Computed values

Calculations on Np2Li3KS6 (No. 12) with r²SCAN yield an average volume per atom of 23.8 Å3/atom.

With r2SCAN+U, we obtain for Na2MnCl4 (Pbam) a magnetization M of 0.00 μ_B/atom.

With r²SCAN, we obtain for CdCu2Cl4 (No. 111) an energy separation ΔE to the next valence band of 0.00 eV.

Calculations on Ge3Se4 (C2/m) with r2SCAN+rVV10 yield a magnetization M of 0.00 μ_B/atom.